Simulation summary

With DFT (r2SCAN), we obtain for KNd(SO4)2 (space group P-1) (remark: 4f levels left out) a formation energy relative to the convex hull of 5 meV/atom and a density ρ of 3.92 g/cm³. In the lab, KNd(SO4)2 (P-1) shows a density of 3.7 g/cm³ (triclinic, pycnometry). Calculations on Cs2CeSc2Se6 (space group C2/m) with r²SCAN+rVV10 yield a formation energy relative to the convex hull of 17 meV/atom, a cohesion energy of 4.65 eV atom⁻¹ and a density ρ of 4.55 g/cm³. With DFT (r2SCAN), we obtain for Ba4CaZr5O15 (space group P4/mmm) a formation energy relative to the convex hull of 40 meV/atom, a cohesion energy of 6.81 eV atom⁻¹ and a density ρ of 5.82 g/cm³. Calculations on Sr2TiSi2O8 (space group P4bm) with DFT (r2SCAN) yield a formation energy relative to the convex hull of 36 meV/atom, a cohesion energy of 6.36 eV atom⁻¹ and a density ρ of 3.81 g/cm³. With r²SCAN+rVV10, we obtain for Sr2Mg2Sb3 (space group C2/m) a formation energy relative to the convex hull of 15 meV/atom, a cohesion energy of 3.25 eV atom⁻¹, a density ρ of 4.49 g/cm³ and an E_form (SOC) of -0.982 eV atom⁻¹. Calculations on KCa2CeBr8 (space group P2/m) with r²SCAN+U yield a formation energy relative to the convex hull of 47 meV/atom and a density ρ of 3.47 g/cm³. With DFT (r2SCAN), we obtain for Cu6VWSe8 (space group F-43m) a formation energy relative to the convex hull of 25 meV/atom, a cohesion energy of 3.95 eV atom⁻¹, a density ρ of 5.84 g/cm³ and an E_form (SOC) of -0.435 eV atom⁻¹. With DFT (r2SCAN), we obtain for KAgSO4 (space group P6_3) a formation energy relative to the convex hull of 29 meV/atom, a cohesion energy of 4.06 eV atom⁻¹ and a density ρ of 3.57 g/cm³.